Simulation summary

[PBEsol+DMFT] InAu3Ni (I4mm): linear specific heat coefficient γ = 9.900 mJ/(mol K²)
[PBEsol+DMFT] AlCr2Ta2C3 (P6_3/mmc), -1% equibiaxial strain in (0001): linear specific heat coefficient γ = 18.688 mJ/(mol K²)